Calculated properties

Compound  Space group  Theory  Δn (HSE06)  n (HSE06)
B2HgO5Sr  No. 2  HSE06, on the structure from r2SCAN, of the electrons alone, at long wavelengths  0.197  1.716